DFT results

* cubic Ru4ScTe4Zr3 in P-43m: DFT (r2SCAN) unit-cell volume 249.0 Å³, number of atoms in the cell 12, volume per atom 20.75 Å³
* Be2Cd3SSe4 in Imm2: DFT (r2SCAN) volume of the conventional unit cell (20 atoms) 459.7 Å³
* tetragonal GeS4Sb2 in I-4m2: WC conventional cell volume (Z = 2) 321.4 Å³
* triclinic La8O24Sc7Sr in P-1: hybrid DFT (HSE06) volume of the unit cell 548.8 Å³, number of formula units Z 1